r2SCAN meta-GGA predicts that the (103) surface of WSi [P4/nmm] has a surface energy per unit area of 2.76 J/m^2.
r2SCAN meta-GGA gives the (021) surface of Mg4NiMn3O8 [C222] a surface energy per unit area of 1.28 J/m^2.
SevenNet-l3i5 (machine-learned potential) predicts that the Ir5Rh4 (001) surface [Immm, no. 71] (11.4 Å thick film) has a surface energy per unit area of 2.11 J/m^2.
DFT-LDA predicts that the MnCoZn2 (100) surface [I4/mmm, no. 139] (3.6 Å thick film) (remark: doubtful: it includes the strain energy of another functional's geometry) has a surface energy per unit area of 2.51 J/m^2.
r2SCAN meta-GGA gives the (114) surface of TiCuGe [I4/mmm] a surface energy per unit area of 1.84 J/m^2.
r2SCAN meta-GGA gives the (0001) surface of BaGa12O19 [P63mc] (remark: may be polar) a surface energy per unit area of 1.23 J/m^2.
r2SCAN meta-GGA gives the NaSr4O4F (110) surface [I4/m, no. 87] a surface energy per unit area of 0.72 J/m^2.
r²SCAN+rVV10 gives the CuPt-ordered InAs0.5P0.5 (11-20) surface [R3m, no. 160] (In2AsP termination above In2AsP) a surface energy per unit area of 0.75 J/m^2.
SevenNet-l3i5 (machine-learned potential) gives the BaIrRhB2 (100) surface [I-4m2, no. 119] (5.8 Å thick film) a surface energy per unit area of 1.32 J/m^2.
r2SCAN meta-GGA gives the (100) surface of Li6Cu4Zn4BeSi5S20 [I-4] a surface energy per unit area of 0.63 J/m^2.
r²SCAN+rVV10 gives the TlNbI3Br2Cl (102) surface [P1, no. 1] a surface energy per unit area of 0.17 J/m^2.
r²SCAN+rVV10 predicts that the (10-11) surface of Bi3ScSe6 [R-3] has a surface energy per unit area of 0.42 J/m^2.
r2SCAN meta-GGA gives the (21-31) surface of V3B7 [P6/m] a surface energy per unit area of 2.78 J/m^2.
r²SCAN+D4 predicts that the GeAs2Te4 (0001) surface [R3m, no. 160] has a surface energy per unit area of 0.14 J/m^2.
r2SCAN meta-GGA predicts that the antiperovskite Fe3SnC (111) surface (a half-occupied layer of C termination above Fe3Sn) has a surface energy per unit area of 1.61 J/m^2.
GGA-PBEsol predicts that the RhCoAl2 (110) surface [Fm-3m, no. 225] (12.3 Å thick film) has a surface energy per unit area of 2.18 J/m^2.
r2SCAN meta-GGA predicts that the MnFe4 (010) surface [Fmmm, no. 69] has a surface energy per unit area of 2.06 J/m^2.
r²SCAN+rVV10 predicts that the alpha-GeSe (100) surface [Pnma, no. 62] (Ge termination above Se) has a surface energy per unit area of 0.25 J/m^2.
r2SCAN meta-GGA gives the ordered In0.5Ga1.5O3 (010) surface [Cm, no. 8] a surface energy per unit area of 1.35 J/m^2.
r2SCAN meta-GGA predicts that the Ta2MnAl3 (02-21) surface [R-3m, no. 166] has a surface energy per unit area of 2.17 J/m^2.
r2SCAN meta-GGA predicts that the Fe6GeB2 (110) surface [Immm, no. 71] (same facet, different termination) has a surface energy per unit area of 2.01 J/m^2.
r2SCAN meta-GGA gives the Na2CaTi3W3FeCo5As9 (11-24) surface [P31m, no. 157] (non-spin-polarized) (remark: may be polar) a surface energy per unit area of 1.60 J/m^2.
r2SCAN meta-GGA predicts that the Zr6N (10-10) surface [P-31m, no. 162] has a surface energy per unit area of 1.69 J/m^2.
r²SCAN+rVV10 gives the Hf6AgHg (111) surface [Pm-3, no. 200] a surface energy per unit area of 2.13 J/m^2.
r2SCAN meta-GGA predicts that the Ta2W5 (10-14) surface [R-3m, no. 166] has a surface energy per unit area of 3.65 J/m^2.
r2SCAN meta-GGA gives the (101) surface of FeIr4 [I4/m] a surface energy per unit area of 2.87 J/m^2.
r2SCAN meta-GGA predicts that the chalcopyrite MgGeP2 (103) surface has a surface energy per unit area of 0.89 J/m^2.
HSE06 hybrid DFT gives the NbRh (101) surface [P4/mmm, no. 123] (4.6 Å thick film) (remark: doubtful: it includes the strain energy of another functional's geometry) a surface energy per unit area of 2.29 J/m^2.
r2SCAN meta-GGA gives the (201) surface of Zr4V3CrAs4 [Pm] a surface energy per unit area of 1.95 J/m^2.
GGA-PBEsol predicts that the NiGa2 (210) surface [Fm-3m, no. 225] (non-spin-polarized) has a surface energy per unit area of 1.53 J/m^2.
r2SCAN meta-GGA gives the Mg2RhCu3 (01-15) surface [R-3m, no. 166] a surface energy per unit area of 1.48 J/m^2.
HISS predicts that the Y3Cu4Si2 (110) surface [C2/m, no. 12] (7.6 Å thick film) (remark: doubtful: it includes the strain energy of another functional's geometry) has a surface energy per unit area of 1.72 J/m^2.